Calculations on K2Li2SiSe4 [Ibam] with r2SCAN yield a unit cell volume (36 atoms) of 919.4 Å³.

Calculations on VHg [R-3m] with SCAN+rVV10 (remark: not the ground state; doubtful: it relaxed to a cell whose proportions differ from the given one's by over 8%) yield a volume of the conventional unit cell (hexagonal axes) of 111.0 Å³ and a number of atoms in the cell of 6.

With HISS+SOC, we obtain for YScNi4Ga2 [P-6m2, No. 187] a volume of the conventional unit cell of 121.6 Å³ and a number of atoms in the cell of 8.

Calculations on Zn2Au2O3 [C2/m, No. 12] with r2SCAN yield a unit cell volume of 374.9 Å³ and a number of atoms in the cell of 28.